[r2SCAN+U] TlCu4F7 in Immm: field gradient Vzz (Tl) = 5.29 ×10²¹ V/m², field gradient's asymmetry (Tl) = 0.17
[r2SCAN+U] RaFe2(PO4)2 in P-1: field gradient Vzz (Ra) = 25.8 ×10²¹ V/m², field gradient's asymmetry (Ra) = 0.05, field gradient Vzz (Fe) = 19.3 ×10²¹ V/m², field gradient's asymmetry (Fe) = 0.04, field gradient Vzz (P) = -2.52 ×10²¹ V/m², field gradient's asymmetry (P) = 0.27